Calculated properties

- cubic ZrZn$_{22}$ [Fd$\bar{3}$m]: DFT (r2SCAN) number of electrons in occupied 4d states per Zr atom 4.2, centroid of the occupied Zr 4d PDOS (E$_{F}$ = 0) -1.90 eV, number of electrons in occupied 3d states per Zn atom 10, centroid of the occupied Zn 3d PDOS (E$_{F}$ = 0) -7.95 eV
- orthorhombic Mn$_{2}$Rh$_{3}$Sn [Cmmm]: DFT (r2SCAN) number of electrons in occupied 5p states per Sn atom 2.7, centroid of the occupied Sn 5p PDOS (E$_{F}$ = 0) -4.34 eV
- trigonal TiNb$_{3}$Ga$_{2}$N$_{2}$ [P3m1]: DFT (r2SCAN) number of electrons in occupied 3d states per Ti atom 2.7, centroid of the occupied Ti 3d PDOS (E$_{F}$ = 0) -2.88 eV, number of electrons in occupied 4d states per Nb atom 3.9, centroid of the occupied Nb 4d PDOS (E$_{F}$ = 0) -3.13 eV, number of electrons in occupied 4s states per Ga atom 1.1, centroid of the occupied Ga 4s PDOS (E$_{F}$ = 0) -6.69 eV
- monoclinic Tl₂UBr₂Cl₄ [C2/m, #12]: r2SCAN+U number of electrons in occupied 4p states per Br atom 5.3, centre of gravity of the occupied Br 4p states with respect to the top of the valence band -1.74 eV, number of electrons in occupied 3p states per Cl atom 5.3, centre of gravity of the occupied Cl 3p states with respect to the top of the valence band -2.55 eV